Calculated properties

Pd₃Se₄ [No. 12] / HISS / unit cell volume (Z = 2): 272.8 Å³ / volume per atom: 19.49 Å³
SnSi₇ [No. 156] / GFN1-xTB (tight binding) / cell volume V: 184.4 Å³ / number of formula units Z: 1